Computed values

Compound, Symmetry, Theory, Remark, Result
SnIrTiLi, #216, r2SCAN+rVV10, -, total spin moment per formula unit 0.00 μB
ZnCd₂Te₃, #9, r2SCAN+rVV10, -, total spin moment 0.00 μB/formula unit
Ga₅SbP₄, #8, HSE06, -, total magnetic moment 0.00 μB per formula unit
L12 Pt₃Mn, #221, r2SCAN+rVV10, -, total spin moment per formula unit 4.62 μB
CoMnBO4, P21/c, r2SCAN, -, magnetic moment 0.00 μB per formula unit
Li2SrSiO4, P3121, r2SCAN, -, magnetic moment 0.00 μB per formula unit
Bi₃Te₂Se, #164, r2SCAN+D4, -, net moment 0.00 μB/formula unit
MnRuSr₂O₆, #124, PBEsol, other calculations of this phase find no net moment, magnetic moment 3.35 μB/formula unit
C14 Laves phase Fe₂Ti, #194, r2SCAN, doubtful, magnetic moment per formula unit 3.16 μB
gamma′-tetracobalt nitride, -, WC, -, magnetic moment per formula unit 6.08 μB
MnLi₃OF₃, #129, r2SCAN+U, -, total spin moment 0.00 μB/formula unit
La2Ni2Br, P-6m2, PBE, -, total spin moment 0.00 μB per formula unit